Computed values

Cr3S4-type FeTi<sub>2</sub>S<sub>4</sub> [C2/m] / r2SCAN / unit cell volume (Z = 2) 236.9 Å³
monoclinic Sn<sub>2</sub>Pt<sub>2</sub>S<sub>7</sub>Se [Cm] / PBE+D3(BJ) / unit cell volume 505.0 Å³ / number of formula units Z 2
trigonal KCdInCl<sub>6</sub> [P312] / PET-MAD-S 1.6+D3(BJ) (machine-learned potential) / unit cell volume (Z = 1) 256.8 Å³
Heusler Co<sub>2</sub>FeIn / SevenNet-l3i5 (machine-learned potential) / unit cell volume (16 atoms) 214.0 Å³ / volume per atom 13.37 Å³
cubic Cs<sub>2</sub>NaSmCl<sub>6</sub> [Fm-3m] / r2SCAN / unit cell volume (40 atoms) 1269 Å³
PtCu5Al4 [P3m1] / EAM (force field) / unit cell volume (Z = 1) 139.8 Å³ / volume per atom 13.98 Å³
B1 lithium chloride / r2SCAN / unit cell volume (8 atoms) 132.0 Å³ / volume per atom 16.50 Å³
orthorhombic ordered MgS<sub>0.25</sub>Te<sub>0.75</sub> [Pmm2] / r2SCAN / unit cell volume 244.9 Å³ / number of atoms in the cell 8 / volume per atom 30.61 Å³